{"compound": "tetragonal Hf2ZrNi4Bi4", "space_group": "I-42m", "system": "300 K", "method": "r2SCAN", "force from third-order IFCs as % of that from second-order IFCs at classical thermal displacements": 14, "Γ_4ph as a percentage of Γ_total for heat-carrying phonons": 3, "percentage contribution of tunneling to thermal conductivity": 1}
{"compound": "tetragonal CaAc2Si2", "space_group": "P4/mbm", "method": "r2SCAN", "imaginary part of the interband dielectric function at 0.5 eV": 9.4, "imaginary part of the interband dielectric function at 0.75 eV": 9.3, "imaginary part of the interband dielectric function at 1 eV": 13, "imaginary part of the interband dielectric function at 1.25 eV": 18, "imaginary part of the interband dielectric function at 1.5 eV": 19, "imaginary part of the interband dielectric function at 2 eV": 23}
{"compound": "triclinic Na2TlBiI3Br3", "space_group": "P1", "method": "vdW-DF-C09", "remark": "doubtful: it includes the strain energy of another functional's geometry", "E_f [eV atom⁻¹]": -1.26}
{"compound": "tetragonal MoNiPt2", "space_group": "I4/mmm", "method": "r2SCAN", "d ln M/d ln V": 8.13, "modulus of hydrostatic compression [GPa]": 278}
{"compound": "orthorhombic Co2As", "space_group": "Amm2", "method": "r2SCAN", "d ln M/d ln V": 1.78, "modulus of hydrostatic compression [GPa]": 169}
{"compound": "monoclinic ZrTiN2", "space_group": "C2", "system": "(010) plane strained biaxially by -4.5%, remaining dimensions unchanged", "method": "LDA", "mean density of states in a window of roughly ±0.4 eV centred on EF [states/eV per atom]": 0.353}
{"compound": "hexagonal Co5ZnGe3", "space_group": "P63/mcm", "method": "r2SCAN", "saturation magnetization [T]": 0.50, "spin polarization ratio at the Fermi level [%]": -39}
{"compound": "cubic Cs2LiBiCl6", "space_group": "Fm-3m", "method": "r2SCAN+rVV10", "centroid of the occupied Cl 3p PDOS (E_VBM = 0) [eV]": -1.59}
{"compound": "Mo5Ge3(100) grown on Sr2Si(100)", "method": "r2SCAN+rVV10", "shortest interatomic distance across the interface [Å]": 2.52, "dipole-induced potential shift at the interface [eV]": 2.13}
{"compound": "tetragonal Mg2ScTiIr2Zn2", "space_group": "P-4m2", "method": "PBEsol", "E_f [eV atom⁻¹]": -0.46}
{"compound": "orthorhombic PdAg", "space_group": "Pmmn", "method": "LDA", "cell volume per atom [Å³/atom]": 15.0}
{"compound": "orthorhombic Ba2Ga5Ge3", "space_group": "Ibam", "method": "r2SCAN", "E_f [eV atom⁻¹]": -0.43}